First-principles data

With r2SCAN, we obtain for TiFeSi (space group Pnma) a density of states at the Fermi level of 0.254 per eV per atom.